Simulation summary

r2SCAN meta-GGA run on rhombohedral Hf3TaFe8 (R3m) finished: magnetic moment = 14.77 μB/formula unit
BLYP run on EuIrGe3 (I4mm) (remark: in its own antiferromagnetic order) finished: magnetic moment = 0.00 μB/formula unit
r2SCAN+rVV10 run on K2TlCeS4 (P2/m) finished: magnetic moment = 0.71 μB/formula unit
r2SCAN meta-GGA run on tetragonal Sr2Cu2CoO2S2 (I4/mmm) finished: magnetic moment = 0.00 μB/formula unit